Simulation summary

Calculations on KNiCl3 (P63cm) with r2SCAN+U shifted to the HSE06 gap yield an index of refraction at 589 nm for light polarized perpendicular to the c-axis of 1.75 and an index of refraction along c at a wavelength of 589 nm of 1.79. With DFT (r2SCAN), we obtain for MgZn(TeO<sub>3</sub>)<sub>2</sub> (No. 15) a conduction-band effective mass at 7° from the a axis of 0.67 m₀, a conduction-band effective mass along b of 1.5 m₀ and an electron mass 7° off the ab-plane normal of 12 m₀. With DFT (r2SCAN), we obtain for K<sub>2</sub>EuNb<sub>6</sub>Cl<sub>18</sub> (No. 148) a net spin moment of 0.26 μB per atom. Calculations on C6H14N4O6 (P21/c) with r2SCAN+rVV10 shifted to the HSE06 gap yield a zero-frequency electronic refractive index of 1.60, an optical dielectric constant of 2.55, a n at 589 nm of 1.61, a zero-frequency electronic birefringence Δn(0) of 0.217, a birefringence at 589 nm of 0.226 and a ν<sub>d</sub> of 50. Calculations on In<sub>6</sub>GaAs<sub>6</sub>Sb (No. 160) ((0001)-plane biaxial strain: +3.6%) with BEEF-vdW yield an energy relative to the unstrained structure of 20.96 meV per atom and a direction-averaged in-plane stress σ<sub>ip</sub> (positive for tension) of 2.894 GPa. Calculations on K<sub>3</sub>CaHP<sub>2</sub>O<sub>8</sub> (No. 12) with HSE06+D3 yield a calculated smallest direct gap of 7.09 eV, a crystal density of 2.85 g cm⁻³ and a formation energy ΔE<sub>cp</sub> relative to the most competing phases of -23 meV per atom. With DFT (r2SCAN), we obtain for La2Ni5Ga4 (Fmmm) a bulk elastic modulus of 107 GPa. Calculations on amorphous Hf0.5Ti0.5O1.71N0.19 on GaN with r2SCAN with hybrid band edges (remark: a learned potential made the glass; this method failed a lab check: barrier for electrons) yield an electron barrier height of 0.828 eV. Calculations on La<sub>4</sub>SiBiTe<sub>2</sub> (No. 10) with r2SCAN+rVV10 yield a stiffness coefficient c<sub>44</sub> of 49.0 GPa, a stiffness coefficient c<sub>55</sub> of 47.1 GPa, a stiffness coefficient c<sub>66</sub> of 34.0 GPa, a stiffness coefficient c<sub>15</sub> of -19.3 GPa, a stiffness coefficient c<sub>25</sub> of 19.6 GPa and a stiffness coefficient c<sub>35</sub> of -0.8 GPa. With DFT (r2SCAN), we obtain for RuPdZnGa (No. 47) a V<sub>zz</sub> at the Ga nucleus of 5.53 ×10²¹ V/m², an EFG asymmetry (Ga) of 0.97, an absolute value of the nuclear quadrupole coupling constant of gallium of 22.9 MHz and a highest-frequency Ga NQR line of 13.1 MHz. Calculations on Ni6GeS2 (I4mm) with hybrid DFT (HSE06) yield a calculated energy band gap of 0.00 eV. Calculations on the point defect Te<sub>Se</sub> in skippenite (Bi<sub>2</sub>TeSe<sub>2</sub>) with r2SCAN+rVV10 with HSE06 band edges yield a charge-state transition level (+2/0) referenced to the VBM of 0.08 eV and a charge-state transition level (+2/0) under the CBM of 1.11 eV. Calculations on Sr<sub>2</sub>ZnAl<sub>2</sub> (No. 12) with DFT (r2SCAN) yield a wavelength at the reflectance minimum of 560 nm and a minimum reflectance of the dip of 50 %. With DFT (r2SCAN), we obtain for Ni<sub>9</sub>Zn<sub>2</sub>Sb (No. 123) a stiffness coefficient c<sub>11</sub> of 256 GPa, a stiffness coefficient c<sub>12</sub> of 158 GPa, a stiffness coefficient c<sub>13</sub> of 160 GPa, a stiffness coefficient c<sub>33</sub> of 244 GPa, a stiffness coefficient c<sub>44</sub> of 120 GPa and a stiffness coefficient c<sub>66</sub> of 114 GPa. Calculations on KNaLi<sub>2</sub>Be<sub>4</sub>P<sub>4</sub> (No. 12) with hybrid DFT (HSE06) yield a calculated energy band gap of 1.97 eV. Calculations on NiMn5O4(BO3)2 (Pmc21) with hybrid DFT (HSE06) yield a max abs(m) in Mn atomic spheres of 4.21 μ_B and a max abs(m) in Ni atomic spheres of 1.71 μ_B.